According to WC, Sc$_2$BiO$_2$(101) surface [I4/mmm] (10.5 Å thin film) has a work function of 2.45 eV.
At the r2SCAN level, GaNb$_4$S$_8$(110) surface [F$\bar{4}$3m] (terminated by 2 S over Nb) shows a work function of 4.82 eV.
According to r2SCAN, Hf$_3$V$_2$Si$_3$(10$\bar{1}$2) surface [P6$_3$/mcm] has a work function of 4.09 eV.
According to r2SCAN, Co$_8$Al(001) surface [I4/mmm] (3.5 Å thin film) has a work function of 4.46 eV.
According to r2SCAN, Ti$_6$Mo$_2$Zn(001) surface [C2/m] (terminated by half a plane of Zn over Ti) has a work function of 3.76 eV.
According to r2SCAN, the (111) surface of GdRu2Al10 [Cmcm] (ending in 2 Al over Al) has a work function of 4.42 eV.
According to r²SCAN+rVV10, Rh$_3$SbTe$_2$(310) surface [Cmcm] has a work function of 4.76 eV.
According to r2SCAN, the (210) surface of MgRu2Ga2 [P4/mbm] (ending in half a plane of Mg over Ga) has a work function of 4.06 eV.
At the HISS level, the (110) surface of TaPd [P4/mmm] (9.8 Å film) shows a work function of 4.17 eV.
According to r²SCAN+rVV10, Sn$_4$SbTe$_3$(100) surface [I4/mmm] has a work function of 4.42 eV.
At the r2SCAN level, Co$_{17}$P$_8$(111) surface [Fm$\bar{3}$m] shows a work function of 4.00 eV.
At the r2SCAN level, the (10-10) surface of AgSe [P63mc] shows a work function of 5.44 eV.
According to r2SCAN, CrFeCoGe(011) surface [Imm2] (terminated by Ge over Fe) has a work function of 5.08 eV.
At the r2SCAN level, the (001) surface of Er4Pt9Al24 [P-1] (ending in 3 Al over 3 Pt) shows a work function of 4.43 eV.
At the r2SCAN level, the (101) surface of Zr9Pt11 [I4/m] (ending in Pt over Pt and Zr) shows a work function of 3.91 eV.
At the r2SCAN level, LuGa$_3$(10$\bar{1}$0) surface [P6$_3$/mmc] shows a work function of 4.49 eV.